Simulation summary

When In4GaPAs4 (R3m) is calculated with GGA-PBEsol, the volume of the conventional unit cell (hexagonal axes) is 795.2 Å³ and the number of atoms in the cell is 30. We ran r²SCAN on Hf3TiN5 (P-1) and found that its volume of the unit cell (Z = 2) is 218.0 Å³. We ran PET-OMat-S (machine-learned potential) on NbTl2Br4I2 (I4/mmm) and found that its volume of the unit cell (18 atoms) is 657.1 Å³. We ran MACE-MPA-0 (machine-learned potential) on CaSiO3 (R-3c) and found that its cell volume (hexagonal axes) is 281.1 Å³ and its number of atoms in the cell is 30. When the calcium indium nitride Ca2InN (Cmcm) is calculated with GGA-PBE, the unit-cell volume is 358.6 Å³ and the number of atoms in the cell is 16. We ran GGA-PBEsol on rutile IrO2 and found that its unit cell volume (6 atoms) is 62.88 Å³. When the zirconium tantalum tungsten germanide ZrTaW2Ge2 (P4mm) is calculated with PET-OMat-S (machine-learned potential), the conventional cell volume (Z = 1) is 103.7 Å³ and the volume per atom is 17.28 Å³. We ran MACE-MPA-0 (machine-learned potential) on the strontium aluminum niobium oxide Sr2AlNbO6 (P4/mmm) and found that its volume of the conventional unit cell is 125.2 Å³ and its number of formula units Z is 1. When the barium zinc bismuth phosphide Ba2Zn4BiP3 (C222) is calculated with MACE-MPA-0 (machine-learned potential) (remark: doubtful: it relaxed to a cell whose proportions differ from the given one's by over 8%), the cell volume V is 452.1 Å³ and the number of formula units Z is 2. We ran GGA-PBEsol on ordered Ga0.75Al0.25N (P3m1) and found that its cell volume (8 atoms) is 89.11 Å³ and its volume per atom is 11.14 Å³. When Ta3MoW2N6 (P3) is calculated with PET-OMat-S (machine-learned potential), the cell volume (Z = 1) is 134.6 Å³. When intermetallic ScNbVMo (Pm) is calculated with GGA-PBE, the unit cell volume is 68.27 Å³, the number of atoms in the cell is 4 and the volume per atom is 17.07 Å³. When the lanthanum palladium bismuth antimonide LaPdBiSb (P4/nmm) is calculated with r²SCAN+SOC, the unit cell volume (Z = 2) is 215.4 Å³ and the volume per atom is 26.92 Å³. When TiTaCo6 (P4/mmm) is calculated with r²SCAN, the unit cell volume (8 atoms) is 91.24 Å³. We ran r²SCAN+rVV10 on the lithium silicide Li2Si (R-3m) and found that its unit cell volume (hexagonal axes) is 300.3 Å³ and its number of atoms in the cell is 18. When intermetallic FeCo2Pt (Pmm2) is calculated with EAM (force field), the unit cell volume is 46.42 Å³ and the number of formula units Z is 1. When Re4InC14O14I3 (P-1) is calculated with r²SCAN+rVV10, the unit cell volume is 1475 Å³ and the number of atoms in the cell is 72. When Zn3STe2 (P1) is calculated with r²SCAN, the cell volume (12 atoms) is 277.0 Å³. We ran PBE+D3(BJ) on Ti3SSe5 (P3m1) and found that its volume of the unit cell (9 atoms) is 180.4 Å³ and its volume per atom is 20.04 Å³. We ran r²SCAN on La3WO9B (P63) and found that its volume of the unit cell is 380.0 Å³ and its number of atoms in the cell is 28. We ran r²SCAN on Nb3Te5Se (Cm) and found that its unit cell volume is 459.8 Å³ and its number of formula units Z is 2. We ran PET-MAD-S 1.6 (machine-learned potential) on the indium gallium phosphide InGa3P4 (Pm-3m) and found that its unit cell volume is 142.7 Å³ and its number of formula units Z is 1. When Zn4SSeTe2 (I-42m) is calculated with r²SCAN, the unit cell volume (16 atoms) is 394.8 Å³ and the volume per atom is 24.67 Å³. We ran r²SCAN on intermetallic Sr2Mg3Zn4 (Cmce) and found that its volume of the conventional unit cell is 850.3 Å³, its number of formula units Z is 4 and its volume per atom is 23.62 Å³.